Computed values

crystal  symmetry  method  unit cell volume (Z = 4) [Å³]
AgCa4  I-42d  r2SCAN  751.8